Calculated properties

Formula & Symmetry & Theory & Result \\
\hline
Li5GaGe2O8 & No. 4 & r²SCAN & conventional cell volume (32 atoms) 338.9 Å³ \\
NiAs-type MgSe & - & r²SCAN+rVV10 & conventional cell volume 81.12 Å³; number of formula units Z 2 \\
PbReO4Cl & Pmn21 & GGA-PBE & conventional cell volume 278.5 Å³; number of formula units Z 2; volume per atom 19.89 Å³ \\
FeCoB & No. 141 & r²SCAN & conventional cell volume 218.2 Å³; number of atoms in the cell 24 \\